{"formula": "A15 V3Ge", "sg": "Pm-3n", "xc": "r2SCAN", "imaginary part of the interband dielectric function at 3 eV": 20, "imaginary part of the interband dielectric function at 5 eV": 7.9}
{"formula": "BaCuScS3", "sg": "Cmcm", "xc": "r2SCAN", "K/G": 1.66, "v_l [km s⁻¹]": 5.14, "v_t [km s⁻¹]": 2.97, "average speed of sound [km s⁻¹]": 3.30, "Debye characteristic temperature [K]": 354, "minimum lattice thermal conductivity [W/m-K]": 0.80}
{"formula": "Y3RhGa3", "sg": "C2/m", "xc": "r2SCAN", "bandwidth of hyperbolic dispersion [eV]": 0.00, "mean interband ε″ (800–2500 nm)": 33}
{"formula": "Y3RhAl3Sn2", "sg": "P-62m", "xc": "PBEsol", "elastic constant C33 [GPa]": 168.4, "elastic constant C44 [GPa]": 85.08, "isotropic Poisson ratio (VRH)": 0.221, "v_L (polycrystal) [km s⁻¹]": 5.317, "aggregate shear-wave velocity V_S [km s⁻¹]": 3.180, "θ_D^el [K]": 378.6}
{"formula": "NbMoCo8Al2", "sg": "P3m1", "xc": "HSE06", "remark": "doubtful", "formation energy per atom [eV per atom]": -0.14}
{"formula": "MgZn2P2", "sg": "P-3m1", "xc": "PBEsol", "calculated lowest direct band-gap energy E_dir [eV]": 1.266}
{"formula": "CoPtPdNi", "sg": "P2/m", "xc": "r2SCAN+rVV10", "remark": "doubtful: it includes the strain energy of another functional's geometry", "formation energy per atom [eV per atom]": -0.02}
{"formula": "CaCuAl", "sg": "P4/nmm", "xc": "HSE06", "lowest zone-center optical phonon frequency (negative if imaginary) [cm-1]": 114.0}
{"formula": "LaZnSn2", "sg": "P4/nmm", "xc": "HSE06", "lowest zone-center optical phonon frequency (negative if imaginary) [cm-1]": 54.58}
{"formula": "TlPaCl6", "sg": "R-3", "xc": "r2SCAN+rVV10", "VB1–VB2 splitting [eV]": 0.53}
{"formula": "GaSiAsSe", "sg": "P3m1", "xc": "r2SCAN+rVV10", "electron effective mass m* [m_0]": 0.39}
{"formula": "Fe4CoIr5", "sg": "Pmmm", "xc": "r2SCAN", "incompressibility [GPa]": 253}
{"formula": "AuIn2SnBi(11-20) surface", "sg": "P3m1", "case": "4.5 Å thick film", "xc": "HSE06", "remark": "doubtful", "workfunction [eV]": 4.10}
{"formula": "Mg2Cu3Ga", "sg": "P63/mmc", "xc": "r2SCAN", "incompressibility [GPa]": 100}
{"formula": "defect chalcopyrite zinc aluminum telluride", "case": "V(Al) defect, Wyckoff site 2b, x = 0, y = 0, z = 0.5", "xc": "r2SCAN+rVV10 with HSE06 band edges", "remark": "further charges may be stable", "zero-phonon line energy E_ZPL for capture of an electron by the defect with charge -2 [eV]": 0.82, "relaxation energy for electron capture in charge state -2 [eV]": 0.22, "mean energy of the phonons coupled to electron capture by a center of charge -2 [meV]": 25, "lower bound to the Huang-Rhys S factor for electron capture at a centre in charge state -2": 8.8, "classical electron capture barrier ΔE_b (initial charge -2) [eV]": 0.42, "peak photon energy emitted if electron capture by the -2 charge state is radiative [eV]": 0.61}
{"formula": "Ba2ZrS4", "sg": "I4/mmm", "case": "Nb on Zr's site, in the growth that favours it most", "xc": "r2SCAN+rVV10 with HSE06 band edges", "remark": "further charges may be stable; The perfect crystal gains by a distortion that a defect or a carrier set off in another calculation, so it is probably unstable at 0 K, and these numbers are for the undistorted form", "formation energy (charge +1, Fermi level at VBM) [eV]": -0.90, "formation energy (charge 0, Fermi level at VBM) [eV]": 0.09, "formation energy (charge -1, Fermi level at VBM) [eV]": 2.18}
{"formula": "cubic ScSb(100)/NiAs-type RhTe(10-10) interface", "xc": "r2SCAN+rVV10", "work of separation W_sep [J m⁻²]": 0.47, "minimum interfacial distance [Å]": 2.69, "CPD [eV]": -0.50}
{"formula": "Bi2Te3 on GeH", "xc": "r2SCAN+rVV10", "remark": "unreliable, as it has next to no gap", "binding energy between the layers [meV Å⁻²]": 8.46, "d_int [Å]": 2.873, "interfacial dipole step ΔV [eV]": 0.007}
{"formula": "Ca4Nb2O9", "sg": "P21/c", "case": "N on O's site, site 4e at 0.48 0.21 0.22", "xc": "r2SCAN with HSE06 band edges", "remark": "further charges may be stable", "(3+/2+) level relative to the valence band maximum [eV]": 1.42, "(3+/2+) level's depth below the conduction band minimum [eV]": 3.53, "(2+/+) level relative to the valence band maximum [eV]": 2.14, "(2+/+) level's depth below the conduction band minimum [eV]": 2.81, "(+/-) level relative to the valence band maximum [eV]": 2.17, "(+/-) level's depth below the conduction band minimum [eV]": 2.78}
{"formula": "orthorhombic BaAu2P4(001)/hexagonal MoS2(0001) interface", "xc": "r2SCAN+rVV10", "minimum interfacial distance [Å]": 2.72}
{"formula": "La4SiTeSe2", "sg": "P2/m", "xc": "r2SCAN+rVV10", "per-atom electron population of the occupied La(5d) states": 2.1, "centroid of the occupied La 5d PDOS (E_F = 0) [eV]": -2.83, "per-atom electron population of the occupied La(4f) states": 0.2, "centroid of the occupied La 4f PDOS (E_F = 0) [eV]": -2.10, "per-atom electron population of the occupied Si(3p) states": 3.0, "centroid of the occupied Si 3p PDOS (E_F = 0) [eV]": -1.43}
{"formula": "Mg2Mo3O8", "sg": "P63mc", "xc": "r2SCAN", "remark": "doubtful: the cells may differ in a second way, such as a distortion that only some of them made, so their differences needn't come from the stated change", "formation energy per atom [eV per atom]": -2.37}
{"formula": "Sc5Se6S2", "sg": "P4332", "xc": "r2SCAN+rVV10", "atomic volume [Å^3/atom]": 23.8}
{"formula": "Cr(110)/MgF2(101) stack", "xc": "r2SCAN+rVV10 with HSE06 band edges", "E_c − E_F at the interface [eV]": 2.85}
{"formula": "HgZnBr4", "sg": "R-3m", "xc": "r2SCAN+rVV10", "rigidity modulus [GPa]": 9, "elastic modulus [GPa]": 23}
{"formula": "TlLuTe2", "sg": "R-3m", "case": "interstitial H, in the growth that favours it most", "xc": "r2SCAN+rVV10 with HSE06 band edges", "E_form (E_F at midgap) [eV]": 1.14}
{"formula": "AlN (aluminum nitride)", "case": "Si(Al)-Zn(Al)", "xc": "r2SCAN", "(+/0) level relative to the valence band maximum [eV]": 0.08}
{"formula": "Y3Cu", "sg": "Pnma", "xc": "r2SCAN", "crystal density [g/cm3]": 4.96}
{"formula": "thortveitite-type indium disilicate", "case": "Mg(In) defect", "xc": "r2SCAN with HSE06 band edges", "remark": "further charges may be stable", "emission FWHM at 300 K for electron capture in charge state 0 [eV]": 0.77}
{"formula": "NpB2 (neptunium diboride)", "sg": "P6/mmm", "xc": "r2SCAN", "remark": "metallic, and in good metals electrons carry most of the heat", "K/G": 0.95, "v_l [km s⁻¹]": 5.56, "v_t [km s⁻¹]": 3.68, "average speed of sound [km s⁻¹]": 4.02, "Debye characteristic temperature [K]": 529, "minimum lattice thermal conductivity [W/m-K]": 1.4}
{"formula": "GaAl3N2P2", "sg": "P3m1", "xc": "r2SCAN+SOC", "formation energy per atom [eV per atom]": -0.63}
{"formula": "BaEu4Cd", "sg": "P4/mmm", "xc": "HISS", "remark": "doubtful: it relaxed to a cell whose proportions differ from the given one's by over 8%", "calculated band gap [eV]": 0.00}